At the PET-OMAD-S (machine-learned potential) level, Hf5Bi4 in I4/m shows a volume of the unit cell (18 atoms) of 458.9 Å³. According to rigid-ion Morse (force field), hexagonal germanium oxide has a volume of the unit cell (Z = 3) of 149.6 Å³ and a volume per atom of 16.62 Å³. At the DFT (PBEsol) level, intermetallic Zr₂CuAuIn in Cmmm shows a volume of the unit cell of 375.8 Å³, a number of atoms in the cell of 20 and a volume per atom of 18.79 Å³. According to rev-vdW-DF2, CaSnF₂I₂ in P4mm has a volume of the unit cell (6 atoms) of 148.9 Å³. According to DFT (PBEsol), Si₆Ge₅C in P31m has a volume of the unit cell (12 atoms) of 226.6 Å³. At the GFN1-xTB (tight binding) level, Ge6SiC in P3m1 shows a volume of the unit cell (Z = 1) of 170.0 Å³. According to r2SCAN meta-GGA, K₆NaMg₇H₈F₁₃ in P4mm has a volume of the unit cell of 434.4 Å³ and a number of formula units Z of 1. At the r2SCAN meta-GGA level, Li3MgSbO5 in P-1 shows a volume of the unit cell of 188.4 Å³ and a number of formula units Z of 2. According to mBEEF, Ba₃GeS₅ in P4̄3m has a volume of the unit cell of 291.6 Å³, a number of formula units Z of 1 and a volume per atom of 32.40 Å³. According to r2SCAN meta-GGA, rubidium nickel phosphide (Rb₂NiP₂) in Cmcm has a volume of the unit cell of 548.0 Å³ and a number of formula units Z of 4. According to DFT (PBEsol), Sc6In2BN in P4/mmm has a volume of the unit cell (Z = 1) of 185.4 Å³. At the r²SCAN+rVV10 level, Cs2RhBr6 in Fm-3m shows a volume of the unit cell (36 atoms) of 1169 Å³. According to rev-vdW-DF2, SnGeTe4 in Cmc21 has a volume of the unit cell (24 atoms) of 744.1 Å³. According to SevenNet-0 (machine-learned potential), intermetallic WAl₃ in I4/mmm has a volume of the unit cell (Z = 2) of 120.3 Å³. At the GFN1-xTB (tight binding) level, bixbyite gallia shows a volume of the unit cell (80 atoms) of 864.6 Å³. At the r2SCAN meta-GGA level, Pd6Tl2B in P4/mmm shows a volume of the unit cell of 142.2 Å³, a number of formula units Z of 1 and a volume per atom of 15.80 Å³.